Calculated properties

According to r²SCAN, the Al_Sn–Sn_Al double antisite in Ba5Al5Sn (P-6m2, no. 187) (charge: 0) has an energy to exchange two nearby atoms of 1.10 eV.
At the r²SCAN level, the Gd_Ti–Ti_Gd double antisite in gadolinium titanate pyrochlore (charge: 0) shows an energy to exchange two nearby atoms of 1.89 eV.
At the r²SCAN level, the Os_Th–Th_Os double antisite in Th7Os3 (P63mc, no. 186) (charge: 0) (remark: ends as another defect, in which an exchanged atom lies far from the site that it was given) shows an energy to exchange two nearby atoms of 4.06 eV.
According to r²SCAN, paired Sc-on-V and V-on-Sc antisites in scheelite-type scandium orthovanadate (charge: 0) has an energy to exchange two nearby atoms of 3.31 eV.